In2TeS4 (space group I4/m); DFT (r2SCAN); unit cell volume (Z = 2) 374.1 Å³
orthorhombic CoHf₄N₂ (space group Cmcm); DFT (r2SCAN); unit cell volume (Z = 4) 402.9 Å³
orthorhombic ordered Sr₁.₅Ca₁.₅Zn (space group Pmm2); DFT-PBEsol; unit cell volume 567.9 Å³; number of atoms in the cell 16
tetragonal Au₂BeHfTe₄ (space group P-42m); hybrid DFT (HSE06); unit cell volume 235.6 Å³; number of formula units Z 1
orthorhombic Fe₂Mn₂Ni₂Pd (space group Imm2); MACE-MPA-0 (machine-learned potential); unit cell volume 167.6 Å³; number of formula units Z 2; volume per atom 11.97 Å³
tetragonal Fe₂Na₂OS₂ (space group I4/mmm); CHGNet 0.3.0 (machine-learned potential); unit cell volume 234.4 Å³; number of formula units Z 2
HfMoN2 (space group Pmma); DFT (r2SCAN); unit cell volume (Z = 2) 86.11 Å³; volume per atom 10.76 Å³
BiNbO4 (space group Cmc21); MACE-MPA-0 (machine-learned potential); unit cell volume (Z = 4) 348.8 Å³
In4SSeTe4 (space group Cm); DFT (LDA); unit cell volume 538.7 Å³; number of formula units Z 2
cubic TaTiW₂ (space group Fm-3m); DFT (r2SCAN); unit cell volume (Z = 4) 261.7 Å³
orthorhombic Ca₄Ga₃Ni (space group Pmm2); r²SCAN+rVV10; unit cell volume (Z = 1) 198.1 Å³
Ca2CdSb2 (space group Pnma); SevenNet-l3i5+D3(BJ) (machine-learned potential); unit cell volume 563.6 Å³; number of atoms in the cell 20
Rb2PtI6 (space group Fm-3m); r²SCAN+rVV10; unit cell volume (36 atoms) 1397 Å³
VI3 (space group P63/mcm); r²SCAN+rVV10; unit cell volume (8 atoms) 282.4 Å³
rhombohedral calcium titanate (space group R-3); DFT-PBEsol; unit cell volume (hexagonal axes) 358.0 Å³; number of atoms in the cell 30; volume per atom 11.93 Å³
C6Br6 (space group P21/c); DFT (LDA); unit cell volume (24 atoms) 465.8 Å³; volume per atom 19.41 Å³
orthorhombic Fe₂MnNi₉ (space group Cmmm); DFT-PBEsol; unit cell volume (24 atoms) 256.6 Å³; volume per atom 10.69 Å³
tetragonal ordered InAs₀.₅Sb₀.₅ (space group P-4m2); PET-MAD-S 1.6+D3(BJ) (machine-learned potential); unit cell volume (4 atoms) 124.3 Å³
LaFeGa5 (space group P4/mmm); DFT (r2SCAN) (remark: not the ground state; doubtful); unit cell volume 130.5 Å³; number of atoms in the cell 7
Rb2PbCl6 (space group Fm-3m); DFT (r2SCAN); unit cell volume (36 atoms) 1090 Å³
cubic HgIn₄MgSe₈ (space group F-43m); r²SCAN+rVV10; unit cell volume 1462 Å³; number of formula units Z 4
tetragonal Be₂Cu₇Si₇Y₄ (space group P4mm); DFT-PBE; unit cell volume 309.4 Å³; number of atoms in the cell 20
trigonal I₂NNa₄P (space group P3m1); DFT-PBE; unit cell volume (8 atoms) 215.4 Å³; volume per atom 26.92 Å³
cubic indium (space group I-43m); MACE-MPA-0 (machine-learned potential); unit cell volume 1610 Å³; number of atoms in the cell 58; volume per atom 27.75 Å³